Simulation summary

Task: estimate the r2SCAN result for Ti₃Zr [Cmcm].
Answer: formation energy per atom 0.07 eV/atom